Calculated properties

RPBE run on Pd4Se (palladium selenide) in P-42_1c, tetragonal, (100) surface finished: O adsorption energy (RPBE) = 1.36 eV, ΔE(*O) − ΔE(*OOH) (GGA-RPBE) = -2.37 eV, OOH adsorption energy (RPBE) = 3.73 eV